Calculated properties

| Formula | Space group | Case | Theory | Remark | Result |
|---|---|---|---|---|---|
| Sr2CaAl7 | P-4m2 | - | MACE-MPA-0 (machine-learned potential) | - | formation energy per atom -0.17 eV atom⁻¹ |
| Mg2 Pt2 Y1 | Cmc21, No. 36 | - | r²SCAN | - | unscreened Drude plasma energy 3.77 eV; minimum Drude plasma frequency over polarization directions 3.67 eV; energy of the lowest plasmon mode 9.91 eV; negative of the ratio of the real to the imaginary part of the permittivity at 633 nm 0.67; solar absorptance of an opaque sample 35 %; daylight transmittance of a 10 nm film 32 % |
| Cd3 Se1 Te4 Zn2 | I-4m2, No. 119 | - | r²SCAN | - | formation energy per atom -0.58 eV atom⁻¹ |
| C5H4N2O3Se2 | P-1, No. 2 | - | HSE06+D3 | - | computed E_gap 3.16 eV |
| Al1 In1 N2 Ti6 | Fm-3m, No. 225 | - | OFR2 | - | near-Fermi-level density of states (DOS, window half-width ≈ 0.4 eV) 1.074 states/eV per atom; ΔH_mix relative to Ti3InN (Pm-3m) and Ti3AlN (Pm-3m) 6.510 meV per atom |
| rhombohedral barium titanate | R3m, No. 160 | paired Ba-on-Ti and Ti-on-Ba antisites, charge: 0 | r²SCAN | ends as another defect, in which an exchanged atom lies far from the site that it was given | E_f (close antisite pair) 5.73 eV |
| Fe1 Ge1 Mg1 O4 | Pnma, No. 62 | - | r2SCAN+U | - | largest local moment 3.46 μB; Js 0.00 T; energy change from FM to the most stable non-FM ordering -14 meV per magnetic atom |
| Hf4 Ir5 Y1 | P4/mmm, No. 123 | - | r²SCAN | - | Im ε_inter at ħω = 0.5 eV 52; Im ε_inter at ħω = 0.75 eV 39; Im ε_inter at ħω = 1 eV 47; Im ε_inter at ħω = 1.25 eV 25; Im ε_inter at ħω = 1.5 eV 16; Im ε_inter at ħω = 2 eV 9.9 |
| Ag2Au8Al | C2/m | - | r²SCAN | - | shear elastic modulus 23.2 GPa; elastic modulus 66.0 GPa; Poisson coefficient 0.42; density ρ 16 g/cm3; bulk modulus B 141 GPa; AU 1.6 |
| Hg4 Mg1 S5 | I-4m2, No. 119 | (1110)-oriented surface, top layer Hg4 Mg1 S5, then Hg4 Mg1 S5 | r2SCAN+rVV10 | - | outward relaxation of surface S atoms relative to the slab center 0.17 Å; outward relaxation of surface Mg atoms relative to the slab center -0.47 Å |
| lanthanum diselenide | P4/nmm, No. 129 | - | r2SCAN+rVV10 | - | elastic constant C11 129 GPa; elastic constant C12 62.6 GPa; elastic constant C13 42.0 GPa; elastic constant C33 132 GPa; elastic constant C44 36.7 GPa; elastic constant C66 28.1 GPa |
| Cu1 K2 Nb1 Se4 | Fddd, No. 70 | n-type carriers | r2SCAN + SOC | - | thermopower at 900 K for a doping level of 1e+18 cm⁻³ -731 μV/K; thermopower at 900 K for a doping level of 1e+19 cm⁻³ -533 μV/K; thermopower at 900 K for a doping level of 1e+20 cm⁻³ -335 μV/K; thermopower at 900 K for a doping level of 1e+21 cm⁻³ -144 μV/K |
| Co1 Fe2 | Cmmm, No. 65 | - | r2SCAN + SOC | - | m_orb(Co) for M ∥ b 0.068 μB; orbital magnetic moment of cobalt with spins along c 0.068 μB |
| Ag1 Ca1 Ga1 | Imm2, No. 44 | - | r²SCAN | - | elastic constant C44 25.9 GPa; elastic constant C55 32.5 GPa; elastic constant C66 20.6 GPa |
| Ge2 Sn1 Y4 | I-42d, No. 122 | - | r²SCAN | - | electric field gradient Vzz at Y -2.06 ×10²¹ V/m²; (Vxx − Vyy)/Vzz at the Y site 0.93; electric field gradient Vzz at Sn 7.75 ×10²¹ V/m²; (Vxx − Vyy)/Vzz at the Sn site 0.00; electric field gradient Vzz at Ge 6.68 ×10²¹ V/m²; (Vxx − Vyy)/Vzz at the Ge site 0.49 |
| Au1 Pb1 Sb1 | F-43m, No. 216 | - | SCAN+rVV10 | doubtful | near-Fermi-level density of states (DOS, window half-width ≈ 0.4 eV) 0.290 states/eV per atom |